Computed values

Pt2TeSe (R3m) | r2SCAN+rVV10 | density of states at the Fermi level with spin-orbit coupling 0.49 per eV per atom
shandite Ni3Pb2S2 | r2SCAN | density of states at the Fermi level with spin-orbit coupling 0.49 per eV per atom